Simulation summary

formula & symmetry & system & experiment & functional & remark & result \\
\hline
Zr$_{3}$SnS & Pnma, #62 & - & - & DFT-r2SCAN & - & rigidity modulus 61.2 GPa; elastic modulus (E) 157 GPa; lateral contraction ratio ν 0.29; density ρ 6.79 g/cm^3; modulus of hydrostatic compression 123 GPa; universal anisotropy index (5G_V/G$_{R}$ + K$_{V}$/K$_{R}$ − 6) 0.58 \\
Rb$_{2}$CaUTe$_{4}$ & P2/m, #10 & - & - & r2SCAN+rVV10 & - & absolute local spin moment on U including SOC 2.01 μB \\
rock-salt cobalt(II) oxide & Fm$\bar{3}$m, #225 & - & zone-centre LO phonon 520 cm⁻¹ (rock-salt, neutron scattering) & MS2 & the same as without the splitting, since it is a metal in MS2 & highest zone-center phonon frequency with LO-TO splitting 425 cm^-1 \\
C$_{18}$H$_{12}$Cl$_{3}$OP & P$\bar{1}$, #2 & - & - & r2SCAN+rVV10 & - & O 2p orbital occupancy per atom 5.0; occupied O 2p band center relative to the valence band maximum -2.02 eV; Cl 3p orbital occupancy per atom 5.1; occupied Cl 3p band center relative to the valence band maximum -2.85 eV \\
Pd$_{2}$Pt$_{2}$Cu & Immm, #71 & - & - & DFT-r2SCAN & - & interband ε$_{2}$ at 0.5 eV 153; interband ε$_{2}$ at 0.75 eV 92; interband ε$_{2}$ at 1 eV 63; interband ε$_{2}$ at 1.25 eV 50; interband ε$_{2}$ at 1.5 eV 35; interband ε$_{2}$ at 2 eV 20 \\
Y$_{5}$Ni$_{2}$In$_{4}$ & Pbam, #55 & - & - & DFT-r2SCAN & - & Y 4d PDOS at E$_{F}$ (states/eV/Y atom) 0.77; Ni 3d PDOS at E$_{F}$ (states/eV/Ni atom) 0.28; In 5s PDOS at E$_{F}$ (states/eV/In atom) 0.028; In 5p PDOS at E$_{F}$ (states/eV/In atom) 0.36 \\
W$_{4}$Cr$_{2}$Al$_{3}$C$_{3}$ & C2/c, #15 & - & - & DFT-r2SCAN & - & computed band gap including spin-orbit coupling 0.00 eV \\
amorphous 91.9HfO$_{2}$-8.1Al$_{2}$O$_{3}$ (mol%) & - & - & - & r2SCAN+rVV10 & a learned potential made the glass & high-frequency dielectric constant ε$_{∞}$ 4.17; static dielectric constant κ 18.3 \\
BaSrSn$_{4}$ & F$\bar{4}$3m, #216 & - & - & DFT-r2SCAN & - & spectral position of the reflectivity minimum 410 nm; reflectivity at the dip wavelength 50 % \\
eta′-Cu$_{6}$Sn$_{5}$ & - & - & - & DFT-r2SCAN & - & mean Cu Bader volume 14.0 Å3; mean Sn Bader volume 22.1 Å3 \\
β-quartz silica & - & electron carriers & - & HSE06 + SOC & - & Seebeck coefficient (1e+18 cm⁻³ doping, 600 K) -500 uV/K; Seebeck coefficient (1e+19 cm⁻³ doping, 600 K) -305 uV/K; Seebeck coefficient (1e+20 cm⁻³ doping, 600 K) -129 uV/K \\
Cs$_{2}$LiRhF$_{6}$ & P$\bar{3}$m1, #164 & -2% uniaxial strain along [11-20] & - & DD-r2SCANH & - & computed direct gap E$_{g}$,dir 7.800 eV \\
SrIrPdSi2 & I-4m2 & - & - & DFT-r2SCAN & - & Drude plasma energy ħΩ_p 4.54 eV; root-mean-square Fermi velocity 5.00 ×10⁵ m/s; product of electrical resistivity ρ and carrier mean free path λ 12.9 ×10⁻¹⁶ Ω m²; smallest principal plasma frequency 4.08 eV; largest principal plasma frequency 4.75 eV; figure of merit ρλ along the optimal transport axis 11.2 ×10⁻¹⁶ Ω m² \\
C5H8NO3PS & P21/c & - & - & TASK & - & computed band gap 3.04 eV \\
C$_{11}$H$_{7}$N & P2$_{1}$, #4 & - & - & TASK & - & computed direct gap E$_{g}$,dir 3.280 eV \\
BaSrMgF6 & P-31c & - & - & DFT-HSE06 & - & computed band gap 8.52 eV \\